First-principles data

formula  theory  remark  result
Pt3Zr/a-ZrO2 interface  DFT (r2SCAN)  a learned potential made the glass; this method failed a lab check: effective work function on HfO₂  Φm,eff 4.55 eV
largely disordered AlHf on amorphous ZrO2 with 7 O/nm² between them  DFT (r2SCAN)  a learned potential made the glass; this method failed its lab check  Φm,eff 3.547 eV
NiSi3/a-Al2O3 interface  DFT (r2SCAN)  a learned potential made the glass; this method failed a lab check: effective work function on HfO₂  Φm,eff 4.024 eV
crystalline ScZrC2/a-Al2O3 interface  DFT (r2SCAN)  a learned potential made the glass; this method failed its lab check  Φm,eff 3.437 eV
Au3W/a-SiO2 interface  DFT (r2SCAN)  a learned potential made the glass  Φm,eff 4.782 eV; workfunction of the detached gate metal 4.876 eV; ideal work of separation with unrelaxed surfaces 0.213 J/m²
MoSc/a-HfO2 interface  DFT (r2SCAN)  a learned potential made the glass; this method failed a lab check: effective work function on HfO₂  Φm,eff 3.37 eV
largely disordered AlPt/a-HfSiO4 interface, with 2 O/nm² at the interface  DFT (r2SCAN)  a learned potential made the glass; this method failed its lab check  Φm,eff 4.710 eV
largely disordered La3Cr/a-ZrO2 interface, with 2 O/nm² at the interface  DFT (r2SCAN)  a learned potential made the glass; this method failed its lab check  Φm,eff 3.472 eV